First-principles data

1. NiIrSbO6 (space group P42nm): r2SCAN+U magnetic moment per formula unit 0.00 μB
2. RuAuF6 (space group P-31c): BEEF-vdW (remark: another spin order may be lower) magnetic moment per formula unit 3.00 μB
3. Ra4Cu2Sc2O9 (space group Fmmm): r2SCAN+U magnetic moment 0.00 μB/formula unit
4. Fe3Ni (space group Cmmm): DFT-PBEsol net magnetic moment 7.56 μB/formula unit
5. W4MoGaB2 (space group I4/mcm): DFT-r2SCAN total spin moment per formula unit 0.00 μB
6. Fr2MnCl5 (space group I4mm): r2SCAN+U+rVV10 net moment per formula unit 4.0 μB
7. Ba3BiO5 (space group C2/m): DFT-r2SCAN total spin moment per formula unit 0.00 μB
8. W3MnCo4P4 (space group Pm): RPBE (remark: another spin order may be lower) net magnetic moment 3.54 μB/formula unit
9. HoCuAl2 (space group Cmcm): DFT-PBEsol (remark: 4f moments left out) magnetic moment per formula unit 0.00 μB
10. Sc3GeN2 (space group P63/mmc): revTPSS magnetic moment per formula unit 0.00 μB
11. Hf2TiPb (space group I4/mmm): DFT-r2SCAN total spin moment 0.00 μB per formula unit
12. La3Mn5TiO14 (space group P321): DFT-r2SCAN (remark: another spin order may be lower) net moment 19.99 μB/formula unit
13. V2Al5 (space group P4/mbm): DFT-r2SCAN net magnetic moment 0.00 μB/formula unit
14. CuMnAs (space group P4/nmm): BLYP (remark: not the ground state) M_tot 2.68 μB per formula unit
15. CsPu2Cl6 (space group C2/m): r2SCAN+rVV10 magnetic moment per formula unit 11.00 μB
16. Mg3O(OH)4 (space group P-3m1): rev-vdW-DF2 magnetic moment 0.00 μB per formula unit